crystal & symmetry & functional & remark & p-type limit of E$_F$ − E$_V$ [eV] & n-type doping limit (E$_{CBM}$ − E$_F$) [eV] \\
\hline
CdPdF6 & R-3 & r2SCAN with HSE06 band edges & only lower bounds & -0.17 & -0.01 \\
CaB12H12 & C2/c & r2SCAN with HSE06 band edges & - & 2.52 & 1.54 \\